Computed values

When Co₄ZrGe₂ in P4₂/mnm (double counting: fixed, kelvin: 600) is calculated with PBEsol+DMFT at 600 K with a fixed double counting, the magnetic ions' share of the states at the poorer edge of the gap by DMFT, taken as 0 if there is no gap or a wide band sets it is 0.0 % and the mean lasting moment of the Co atoms by DMFT is 0.4 μB.

We ran PBEsol+DMFT at 600 K with a fixed double counting on MnNa₂P in P4/nmm (double counting: fixed, kelvin: 600) and found that its magnetic ions' share of the states at the poorer edge of the gap by DMFT, taken as 0 if there is no gap or a wide band sets it is 0.0 %.

When MnNaF₄ in P2₁/c (double counting: following, kelvin: 600) is calculated with PBEsol+DMFT at 600 K, the magnetic ions' share of the states at the poorer edge of the gap by DMFT, taken as 0 if there is no gap or a wide band sets it is 79 %.